Calculated properties

With r2SCAN, we obtain for cubic YScIr2 intermetallic [Fm-3m] an absorptive part of the interband relative permittivity at 3 eV of 6.2 and an absorptive part of the interband relative permittivity at 5 eV of 13.

With r2SCAN, we obtain for orthorhombic zirconium copper silicide Zr3Cu4Si4 [Immm] an absorptive part of the interband relative permittivity at 3 eV of 17 and an absorptive part of the interband relative permittivity at 5 eV of 11.

With r2SCAN, we obtain for Ba3Au4Al2 [C2/m] an absorptive part of the interband relative permittivity at 0.5 eV of 69, an absorptive part of the interband relative permittivity at 0.75 eV of 50, an absorptive part of the interband relative permittivity at 1 eV of 31, an absorptive part of the interband relative permittivity at 1.25 eV of 23, an absorptive part of the interband relative permittivity at 1.5 eV of 18 and an absorptive part of the interband relative permittivity at 2 eV of 11.

With r2SCAN, we obtain for hexagonal zirconium iridium aluminum silicide Zr3IrAl3Si2 [P-62m] an absorptive part of the interband relative permittivity at 3 eV of 17 and an absorptive part of the interband relative permittivity at 5 eV of 9.8.

Calculations on tetragonal Pd12SiBi3 [P4/mmm] with r2SCAN yield an absorptive part of the interband relative permittivity at 3 eV of 12 and an absorptive part of the interband relative permittivity at 5 eV of 7.4.

Calculations on orthorhombic plutonium aluminum silicide PuAl2Si2 [Imma] with r2SCAN yield an absorptive part of the interband relative permittivity at 0.5 eV of 41, an absorptive part of the interband relative permittivity at 0.75 eV of 52, an absorptive part of the interband relative permittivity at 1 eV of 48, an absorptive part of the interband relative permittivity at 1.25 eV of 54, an absorptive part of the interband relative permittivity at 1.5 eV of 47 and an absorptive part of the interband relative permittivity at 2 eV of 34.

Calculations on cubic La6Sn2CO [Fm-3m] with r2SCAN yield an absorptive part of the interband relative permittivity at 3 eV of 12 and an absorptive part of the interband relative permittivity at 5 eV of 8.7.

With r2SCAN, we obtain for orthorhombic Ba3Mg4Zn4 intermetallic [Immm] an absorptive part of the interband relative permittivity at 3 eV of 6.1 and an absorptive part of the interband relative permittivity at 5 eV of 3.0.